compound & symmetry & case & theory & result \\
\hline
CaMn₃Al₉ & C2/m & - & r2SCAN & net magnetic moment μ 0.00 μ_B/atom \\
HfTiCr₂Ge₂ & P-62m & double counting: fixed, bands: pbesol, kelvin: 600 & PBEsol+DMFT at 600 K with a fixed double counting & magnetic-ion share of the DMFT DOS at the gap edge where that share is smaller (0 if gapless or if a wide band sets the gap) 0.00 % \\